Simulation summary

Mn3MgLiSi8B48 in Pm was studied in r²SCAN, where its unit-cell volume equals 562.4 Å³ and its number of formula units Z equals 1.
LaNb2VO6 in P1 was studied in r²SCAN, where its unit-cell volume (Z = 1) equals 131.0 Å³ and its volume per atom equals 13.10 Å³.